## Nb1 Se1 Te1 (space group R3m)
r²SCAN+rVV10 results
ΔEf: -0.77 eV/atom

## La1 Ni10 Sc8 Y1 (space group I4/mmm)
DFT (PBEsol) results
ΔEf: -0.44 eV/atom

## Pb0.75Sn0.25O (space group P4/nmm), random mixed crystal
r²SCAN+rVV10 results
ΔEf: -1.32 eV/atom

## Nd1 Te3 (space group Cmcm)
BEEF-vdW results
ΔEf: -0.98 eV/atom

## Ge1 Si2 Te5 (space group P21/c)
r²SCAN+rVV10 results
ΔEf: -0.06 eV/atom

## NiAu2Zn2 (space group C2/m)
DFT (r2SCAN) results
ΔEf: -0.14 eV/atom

## Au4 Ba2 Si3 Zn1 (space group P-4m2)
DFT (r2SCAN) results
ΔEf: -0.51 eV/atom

## Co6 Ta5 W1 (space group Immm)
r²SCAN+rVV10 results
remark: doubtful: a missing or small moment may come from starting with too little spin, or none
ΔEf: -0.03 eV/atom